Formula & Space group & Functional & Result \\
\hline
PbTiB$_{2}$O$_{6}$ & #148 & HSEsol & volume of the conventional unit cell (hexagonal axes) 334.2 Å³; number of formula units Z 3 \\
ZnHgSi$_{2}$As$_{4}$ & #82 & r²SCAN & cell volume 363.2 Å³; number of formula units Z 2 \\
ordered In$_{0.5}$Al$_{1.5}$BN$_{3}$ & #1 & PET-OMat-S (machine-learned potential) & unit cell volume 122.8 Å³; number of atoms in the cell 12; volume per atom 10.23 Å³ \\
RbB$_{18}$N$_{21}$ & #6 & r²SCAN & conventional cell volume 434.8 Å³; number of formula units Z 1 \\
Pb$_{4}$H$_{6}$Cl$_{10}$Si$_{4}$ & #2 & r2SCAN+D3(BJ) & conventional cell volume 615.6 Å³; number of formula units Z 1; volume per atom 25.65 Å³ \\
Ni3Pd7 & C2/m & r²SCAN & volume of the conventional unit cell 278.2 Å³; number of formula units Z 2 \\
VCsO$_{3}$ & #57 & r²SCAN & unit cell volume (Z = 4) 388.3 Å³; volume per atom 19.42 Å³ \\
TbTe & #225 & r²SCAN & conventional cell volume 234.5 Å³; number of atoms in the cell 8 \\
Li6YLuBi4 & C2/m & HISS & unit-cell volume (24 atoms) 534.6 Å³ \\
C40 CrSi2 & P6222 & SCAN & conventional cell volume (Z = 3) 103.9 Å³; volume per atom 11.54 Å³ \\
V$_{2}$O & #164 & mBEEF & unit-cell volume 31.16 Å³; number of atoms in the cell 3; volume per atom 10.39 Å³ \\
CoMnTa$_{6}$C$_{8}$ & #12 & GGA-PBEsol & unit cell volume (Z = 2) 322.8 Å³ \\